tetragonal BaCo4B4 in P42/n; r2SCAN meta-GGA; logarithmic volume derivative of the magnetic moment: 1.39; bulk modulus B: 176 GPa
monoclinic Cu3Mn3Te2O16 in Cm; r²SCAN+U; logarithmic volume derivative of the magnetic moment: 0.29; bulk modulus B: 119 GPa
orthorhombic Ni3Ir2Ga3 in Cmmm; r2SCAN meta-GGA; logarithmic volume derivative of the magnetic moment: 4.75; bulk modulus B: 215 GPa
tetragonal PdPt2Cu in P4/mmm; r2SCAN meta-GGA; logarithmic volume derivative of the magnetic moment: 9.46; bulk modulus B: 219 GPa
tetragonal CaPd2O4 in I41/a; r2SCAN meta-GGA; logarithmic volume derivative of the magnetic moment: 3.50; bulk modulus B: 107 GPa
tetragonal CoPdZn6 in P4/mmm; r2SCAN meta-GGA; logarithmic volume derivative of the magnetic moment: 1.30; bulk modulus B: 123 GPa
monoclinic BaSr3Ir2 in C2/m; r²SCAN+rVV10; logarithmic volume derivative of the magnetic moment: -0.88; bulk modulus B: 21.1 GPa
antiperovskite Co3InN; r2SCAN meta-GGA; logarithmic volume derivative of the magnetic moment: 0.98; bulk modulus B: 211 GPa
tetragonal Cr2Pt8P in P4/mmm; r2SCAN meta-GGA; logarithmic volume derivative of the magnetic moment: 0.65; bulk modulus B: 234 GPa
La3Co in Cmcm; r2SCAN meta-GGA; logarithmic volume derivative of the magnetic moment: 3.44; bulk modulus B: 23.1 GPa
orthorhombic MnAu5Zn6 in Immm; r2SCAN meta-GGA; logarithmic volume derivative of the magnetic moment: 0.34; bulk modulus B: 123 GPa
hexagonal NbCoGa in P-62m; r2SCAN meta-GGA; logarithmic volume derivative of the magnetic moment: 1.17; bulk modulus B: 191 GPa
tetragonal Mn6GaSnC2 in P4/mmm; r2SCAN meta-GGA; logarithmic volume derivative of the magnetic moment: 0.79; bulk modulus B: 104 GPa
tetragonal Ti3Ir2Pd in P4/mmm; r2SCAN meta-GGA; logarithmic volume derivative of the magnetic moment: 1.97; bulk modulus B: 205 GPa
trigonal EuMn2P2 in P-3m1; r2SCAN meta-GGA; logarithmic volume derivative of the magnetic moment: 0.31; bulk modulus B: 60.1 GPa
tetragonal ScMg4Ag in P4/mmm; r2SCAN meta-GGA; logarithmic volume derivative of the magnetic moment: 1.20; bulk modulus B: 49.0 GPa